Simulation summary

* SnTlLiBr6 (P-31c): r2SCAN+rVV10 per-atom electron population of the occupied Tl(6s) states 2.0, DOS-weighted average of E − E_VBM over occupied Tl 6s states -3.38 eV, per-atom electron population of the occupied Tl(6p) states 0.8, per-atom electron population of the occupied Sn(5s) states 1.2, DOS-weighted average of E − E_VBM over occupied Sn 5s states -7.80 eV, per-atom electron population of the occupied Sn(5p) states 1.9
* Sn4Pd3Fe2Ti4 (P4_2/nmc): r²SCAN B0 126 GPa
* monoclinic NbAlO4: r²SCAN minimum niobium–oxygen bond distance d_min 1.78 Å, minimum aluminum–oxygen bond distance d_min 1.84 Å
* Al4PN2Sb (Pm): r²SCAN wavenumber of the lowest-lying optical phonon at the Brillouin zone centre (negative if imaginary) 102.3 cm⁻¹